DFT results

DFT-LDA run on Ga2AlN3 in P3m1 finished: cell volume = 64.96 Å³, number of formula units Z = 1
GGA-PBE run on FeCoSi4 in R-3m finished: cell volume (hexagonal axes) = 232.6 Å³, number of atoms in the cell = 18
GGA-PBEsol run on Na3SbS2Se2 in Fmm2 finished: cell volume = 774.0 Å³, number of formula units Z = 4, volume per atom = 24.19 Å³
GGA-PBE run on Ga4C in R-3m finished: cell volume (hexagonal axes) = 893.1 Å³, number of formula units Z = 9, volume per atom = 19.85 Å³
r²SCAN run on TaNbC in P-3m1 finished: cell volume = 83.83 Å³, number of atoms in the cell = 6
GGA-PBEsol run on Li2Hf5B8 in P-3m1 finished: cell volume (15 atoms) = 182.4 Å³
r²SCAN+U run on Na3Cr(PO4)2 in C2/m finished: cell volume = 311.4 Å³, number of atoms in the cell = 28
GGA-PBEsol run on Nb4CN3 in Imm2 finished: cell volume (16 atoms) = 172.3 Å³, volume per atom = 10.77 Å³
PET-MAD-S 1.6 (machine-learned potential) run on ZrNb4C2N3 in R3m finished: cell volume (hexagonal axes) = 341.8 Å³, number of formula units Z = 3
r²SCAN+SOC run on Ta3AgAu in I4mm finished: cell volume = 174.8 Å³, number of formula units Z = 2
SevenNet-0+D3(BJ) (machine-learned potential) run on LaAsO3 in R3m finished: cell volume (hexagonal axes) = 307.1 Å³, number of atoms in the cell = 15
GGA-PBEsol run on zinc-blende gallium nitride in F-43m finished: cell volume = 90.92 Å³, number of atoms in the cell = 8
r²SCAN run on CuAg in Pmma finished: cell volume (4 atoms) = 57.85 Å³
SevenNet-0 (machine-learned potential) run on TiNbO4 in Cmmm finished: cell volume = 137.8 Å³, number of atoms in the cell = 12
GGA-PBEsol run on NbMoW4CN5 in Pm finished: cell volume = 121.9 Å³, number of atoms in the cell = 12
r²SCAN run on InGe in I-4m2 finished: cell volume (Z = 2) = 90.51 Å³